With r2SCAN, we obtain for the (11-1) surface of MoReSi2 in P21 a surface energy per unit area of 2.41 J/m2. With r2SCAN, we obtain for the (1 1 0) surface plane of In5Ir2Sr in Immm, no. 71 a surface energy per unit area of 0.83 J/m2. With r2SCAN, we obtain for the (0 0 1) surface plane of Sb5Sc4Ti in I4/mmm, no. 139 (14.4 Å slab) a surface energy per unit area of 0.56 J/m2. With r2SCAN, we obtain for the (101) surface of Bi2O2Te in I4/mmm (ending in half a plane of Te over O) a surface energy per unit area of 0.51 J/m2. With r2SCAN, we obtain for the (02-21) surface of Sn16TeS31 in R3m a surface energy per unit area of 0.36 J/m2. Calculations on the (0 0 1) surface plane of C40Si39Ti in Pm, no. 6 with r2SCAN (remark: may be polar) yield a surface energy per unit area of 3.65 J/m2. With r2SCAN, we obtain for the (331) surface of MnCo7 in Fm-3m a surface energy per unit area of 2.61 J/m2. With r2SCAN, we obtain for the (10-17) surface plane of GeSeSnTe in P63mc, no. 186 a surface energy per unit area of 0.30 J/m2. With r2SCAN, we obtain for the (10-11) surface plane of scandium trialuminide (ScAl3) in R-3m, no. 166 (top layer a half-occupied layer of ScAl, then Sc) a surface energy per unit area of 1.35 J/m2. Calculations on the (11-20) surface of Li4SrBi2 in R-3m (9.5 Å film) with PET-MAD-S 1.6 (machine-learned potential) yield a surface energy per unit area of 0.64 J/m2. Calculations on the (001) surface of Ta5Si in Cmmm (ending in half a plane of Ta2Si over 3 Ta) with r2SCAN yield a surface energy per unit area of 2.84 J/m2. Calculations on the (3 3 1) surface plane of Ag2InTi in Fm-3m, no. 225 with r2SCAN (remark: perhaps lowered by a distortion) yield a surface energy per unit area of 1.19 J/m2. With MACE-MPA-0 (machine-learned potential), we obtain for the (1 0 0) surface plane of BaCu2Si in Pmmn, no. 59 (12.5 Å slab) a surface energy per unit area of 0.79 J/m2. Calculations on the (0 0 1) surface plane of B2Pd5 in C2/c, no. 15 (top layer B (out of PdB), then Pd (out of PdB) and Pd) with r2SCAN yield a surface energy per unit area of 1.86 J/m2. With r2SCAN, we obtain for the (0 1 0) surface plane of Ag2CaF8Zn in C2/m, no. 12 (3.4 Å slab) a surface energy per unit area of 0.38 J/m2. Calculations on the (1 5 0) surface plane of AuIn4Sr in Cmcm, no. 63 with r2SCAN yield a surface energy per unit area of 0.62 J/m2. Calculations on the (10-10) surface plane of Cu3RbSe2 in R-3m, no. 166 with r²SCAN+rVV10 (remark: perhaps lowered by a distortion) yield a surface energy per unit area of 0.24 J/m2. With r²SCAN+rVV10, we obtain for the (0001) surface plane of CaNi3 in R-3m, no. 166 a surface energy per unit area of 1.43 J/m2. With r2SCAN, we obtain for the (10-11) surface plane of C2HfTi3 in P-3m1, no. 164 a surface energy per unit area of 2.02 J/m2. Calculations on the (0 0 1) surface plane of AsP3Sn2Zn2 in C2, no. 5 with r2SCAN yield a surface energy per unit area of 0.76 J/m2. Calculations on the (1 1 0) surface plane of Al4Co3Cu in P2/m, no. 10 (9.2 Å slab) with r2SCAN yield a surface energy per unit area of 1.99 J/m2. Calculations on the (1 0 3) surface plane of B2Co2Tb in I4/mmm, no. 139 (top layer Co, then TbB2) with r2SCAN yield a surface energy per unit area of 2.23 J/m2. Calculations on the (1 0 1) surface plane of AsSc4Se4 in I4/m, no. 87 (top layer Se, then Sc) with r2SCAN yield a surface energy per unit area of 0.63 J/m2. Calculations on the (1 0 0) surface plane of BaCu8P4 in P-1, no. 2 (10.1 Å slab) with PBEsol yield a surface energy per unit area of 1.12 J/m2. With r2SCAN, we obtain for the (011) surface of Na4SnO4 in P-1 (ending in Na over NaO) a surface energy per unit area of 0.52 J/m2. Calculations on the (10-11) surface plane of Au2La2Pd15 in R-3m, no. 166 with r2SCAN yield a surface energy per unit area of 1.43 J/m2. With r2SCAN, we obtain for the (111) surface of Ni5SiB2 in I4/mcm (no spin) a surface energy per unit area of 2.22 J/m2. With r2SCAN, we obtain for the (3 1 1) surface plane of Al5CdO8 in F-43m, no. 216 (remark: perhaps lowered by a distortion) a surface energy per unit area of 0.10 J/m2. With r2SCAN, we obtain for the (0001) surface of NaCaBiWO6 in R3 (remark: may be polar) a surface energy per unit area of 1.04 J/m2. Calculations on the (1 1 0) surface plane of CaO6SrTi2 in Cmcm, no. 63 with r²SCAN+rVV10 yield a surface energy per unit area of 1.44 J/m2. With r2SCAN, we obtain for the (1 1 3) surface plane of strontium thioaluminate (SrAl2S4) in Fddd, no. 70 a surface energy per unit area of 0.57 J/m2. Calculations on the (20-1) surface of alpha-Hg2MoO4 in C2/c with r2SCAN yield a surface energy per unit area of 0.30 J/m2.